Computed values

In₃AgP₂Se₂ (P4̄m2, No. 115) | HSE06 + spin-orbit coupling | undoped electrical conductivity over relaxation time at 600 K 0.00053 ×10¹⁸ per Ω m s | undoped electrical conductivity over relaxation time at 900 K 0.021 ×10¹⁸ per Ω m s
SrZnSn (P63/mmc) | HSE06 + spin-orbit coupling | relaxation-time-normalized electrical conductivity of the undoped crystal parallel to the a axis at room temperature 20 ×10¹⁸ per Ω m s | relaxation-time-normalized electrical conductivity of the undoped crystal parallel to the a axis at 600 K 26 ×10¹⁸ per Ω m s | relaxation-time-normalized electrical conductivity of the undoped crystal parallel to the a axis at 900 K 34 ×10¹⁸ per Ω m s | intrinsic c-axis conductivity normalised by the relaxation time τ at room temperature 8.4 ×10¹⁸ per Ω m s | intrinsic c-axis conductivity normalised by the relaxation time τ at 600 K 10 ×10¹⁸ per Ω m s | intrinsic c-axis conductivity normalised by the relaxation time τ at 900 K 12 ×10¹⁸ per Ω m s
hafnium(IV) sulfide (R3̄m, No. 166) | r2SCAN + spin-orbit coupling (remark: The undoped crystal's own electrons and holes change the coefficient by 10 μV/K or more up to 10¹⁸ per cm³ at 900 K, and the second set's often at heavier doping and lower temperature too. Those values hang on the gap, and on giving electrons and holes the same relaxation time. r2SCAN usually makes a gap too narrow. HSE06 gives these bands a gap of 1.75 eV) | relaxation-time-normalized electrical conductivity of the undoped crystal parallel to the a axis at 600 K 7.9e-05 ×10¹⁸ per Ω m s | relaxation-time-normalized electrical conductivity of the undoped crystal parallel to the a axis at 900 K 0.0087 ×10¹⁸ per Ω m s | intrinsic c-axis conductivity normalised by the relaxation time τ at 600 K 7.6e-05 ×10¹⁸ per Ω m s | intrinsic c-axis conductivity normalised by the relaxation time τ at 900 K 0.0072 ×10¹⁸ per Ω m s
SnGaAgTe₄ (I4̄, No. 82) | HSE06 + spin-orbit coupling | relaxation-time-normalized electrical conductivity of the undoped crystal parallel to the a axis at 600 K 0.00021 ×10¹⁸ per Ω m s | relaxation-time-normalized electrical conductivity of the undoped crystal parallel to the a axis at 900 K 0.0094 ×10¹⁸ per Ω m s | intrinsic c-axis conductivity normalised by the relaxation time τ at 600 K 0.00021 ×10¹⁸ per Ω m s | intrinsic c-axis conductivity normalised by the relaxation time τ at 900 K 0.0097 ×10¹⁸ per Ω m s
SnBa₂SbP (P2₁/m, No. 11) | HSE06 + spin-orbit coupling | electrical conductivity divided by relaxation time (undoped, third-best conducting axis, 300 K) 0.012 ×10¹⁸ per Ω m s | electrical conductivity divided by relaxation time (undoped, third-best conducting axis, 600 K) 0.23 ×10¹⁸ per Ω m s | electrical conductivity divided by relaxation time (undoped, third-best conducting axis, 900 K) 0.67 ×10¹⁸ per Ω m s
RbAuSe₂O₈ (C2/m, No. 12) | r2SCAN + spin-orbit coupling (remark: The holes are so heavy that they may hop rather than move in bands, which the calculation assumes) | undoped electrical conductivity over relaxation time at 900 K 0.00013 ×10¹⁸ per Ω m s
PtCuPS₂ (Cmc2₁, No. 36) | r2SCAN + spin-orbit coupling (remark: The undoped crystal's own electrons and holes change the coefficient by 10 μV/K or more up to 10¹⁹ per cm³ at 300 K, up to 10¹⁹ at 600 K and up to 10²⁰ at 900 K, and the second set's often at heavier doping and lower temperature too. Those values, of which some even have their sign reversed, hang on the gap, and on giving electrons and holes the same relaxation time. r2SCAN usually makes a gap too narrow. HSE06 gives these bands a gap of 0.71 eV) | relaxation-time-normalized electrical conductivity of the undoped crystal parallel to the a axis at room temperature 0.19 ×10¹⁸ per Ω m s | relaxation-time-normalized electrical conductivity of the undoped crystal parallel to the a axis at 600 K 2.1 ×10¹⁸ per Ω m s | relaxation-time-normalized electrical conductivity of the undoped crystal parallel to the a axis at 900 K 6.1 ×10¹⁸ per Ω m s | undoped electrical conductivity over relaxation time along the b axis at room temperature 0.11 ×10¹⁸ per Ω m s | undoped electrical conductivity over relaxation time along the b axis at 600 K 1.0 ×10¹⁸ per Ω m s | undoped electrical conductivity over relaxation time along the b axis at 900 K 2.8 ×10¹⁸ per Ω m s
GaSrGeH (P3m1, No. 156) | HSE06 + spin-orbit coupling | relaxation-time-normalized electrical conductivity of the undoped crystal parallel to the a axis at 600 K 0.00085 ×10¹⁸ per Ω m s | relaxation-time-normalized electrical conductivity of the undoped crystal parallel to the a axis at 900 K 0.037 ×10¹⁸ per Ω m s | intrinsic c-axis conductivity normalised by the relaxation time τ at 600 K 0.00020 ×10¹⁸ per Ω m s | intrinsic c-axis conductivity normalised by the relaxation time τ at 900 K 0.0092 ×10¹⁸ per Ω m s
AlGaMgTe₄ (I4̄, No. 82) | HSE06 + spin-orbit coupling | undoped electrical conductivity over relaxation time at 900 K 3.6e-05 ×10¹⁸ per Ω m s
BiIn2S4 (Imma) | HSE06 + spin-orbit coupling | undoped electrical conductivity over relaxation time at room temperature 200 ×10¹⁸ per Ω m s | undoped electrical conductivity over relaxation time at 600 K 200 ×10¹⁸ per Ω m s | undoped electrical conductivity over relaxation time at 900 K 200 ×10¹⁸ per Ω m s
B₆C (R3̄m, No. 166) | r2SCAN + spin-orbit coupling (remark: The undoped crystal's own electrons and holes change the coefficient by 10 μV/K or more up to 10²¹ per cm³ at 300 K, up to 10²¹ at 600 K and up to 10²¹ at 900 K, and the second set's often at heavier doping and lower temperature too. Those values hang on the overlap, and on giving electrons and holes the same relaxation time. r2SCAN can close a real gap) | relaxation-time-normalized electrical conductivity of the undoped crystal parallel to the a axis at room temperature 47 ×10¹⁸ per Ω m s | relaxation-time-normalized electrical conductivity of the undoped crystal parallel to the a axis at 600 K 54 ×10¹⁸ per Ω m s | relaxation-time-normalized electrical conductivity of the undoped crystal parallel to the a axis at 900 K 62 ×10¹⁸ per Ω m s | intrinsic c-axis conductivity normalised by the relaxation time τ at room temperature 33 ×10¹⁸ per Ω m s | intrinsic c-axis conductivity normalised by the relaxation time τ at 600 K 36 ×10¹⁸ per Ω m s | intrinsic c-axis conductivity normalised by the relaxation time τ at 900 K 39 ×10¹⁸ per Ω m s
HfGeTe₄ (Cmc2₁, No. 36) | HSE06 + spin-orbit coupling | relaxation-time-normalized electrical conductivity of the undoped crystal parallel to the a axis at room temperature 5.6e-06 ×10¹⁸ per Ω m s | relaxation-time-normalized electrical conductivity of the undoped crystal parallel to the a axis at 600 K 0.0091 ×10¹⁸ per Ω m s | relaxation-time-normalized electrical conductivity of the undoped crystal parallel to the a axis at 900 K 0.15 ×10¹⁸ per Ω m s | undoped electrical conductivity over relaxation time along the b axis at room temperature 3.7e-06 ×10¹⁸ per Ω m s | undoped electrical conductivity over relaxation time along the b axis at 600 K 0.0051 ×10¹⁸ per Ω m s | undoped electrical conductivity over relaxation time along the b axis at 900 K 0.071 ×10¹⁸ per Ω m s